Calculated properties

With GGA-PBEsol, we obtain for orthorhombic Ba2Au3Ga (Pmm2, No. 25) a lowest optical phonon at the zone centre (negative if imaginary) of 48.61 cm⁻¹. Calculations on monoclinic HfTa2Pt2S10 (C2/m, No. 12) ((001) biaxial strain, ε = +4.5%) with BEEF-vdW yield a density of states within about 0.4 eV of the Fermi level of 0.347 states/eV per atom.